Simulation summary

Be2ZnSSe2 [Cmc21] by PET-MAD-S 1.6 (machine-learned potential) → volume of the conventional unit cell 429.2 Å³, number of atoms in the cell 24
rocksalt CTi [Fm-3m, cubic] by AM05 → volume of the conventional unit cell (8 atoms) 79.21 Å³
magnesium cadmium zinc telluride (MgCd2ZnTe4) [Amm2, orthorhombic] by PET-OMat-S (machine-learned potential) → volume of the conventional unit cell 545.7 Å³, number of formula units Z 2
PbFCl-type FIPb by DFT (PBEsol) → volume of the conventional unit cell (Z = 2) 158.2 Å³
CSZr2 MAX phase [P63/mmc, hexagonal] by DFT (PBEsol) → volume of the conventional unit cell 119.8 Å³, number of formula units Z 2
RbTl2Bi intermetallic [Fm-3m, cubic] by PW91 → volume of the conventional unit cell (Z = 4) 570.7 Å³
barium silver bismuth oxide (Ba3AgBi4O12) [I4/mmm, tetragonal] by r2SCAN meta-GGA → volume of the conventional unit cell 633.2 Å³, number of atoms in the cell 40, volume per atom 15.83 Å³
magnesium cadmium zinc selenide (MgCd2Zn3Se6) [P3m1, trigonal] by B3LYP → volume of the conventional unit cell 320.3 Å³, number of formula units Z 1
thorium mercury telluride (Th2HgTe) [I4/mmm, tetragonal] by r2SCAN+rVV10 → volume of the conventional unit cell 223.1 Å³, number of atoms in the cell 8
potassium rubidium gold antimonide (KRb2Au3Sb2) [R-3m, rhombohedral] by DFT (PBEsol) → volume of the conventional unit cell (hexagonal axes) 758.7 Å³, number of atoms in the cell 24
FeMn2Ni intermetallic [P2/m, monoclinic] by PET-OMat-S (machine-learned potential) → volume of the conventional unit cell (Z = 1) 44.45 Å³, volume per atom 11.11 Å³
CoILa3Si3 [R3m, rhombohedral] by r2SCAN meta-GGA → volume of the conventional unit cell (hexagonal axes, 24 atoms) 598.6 Å³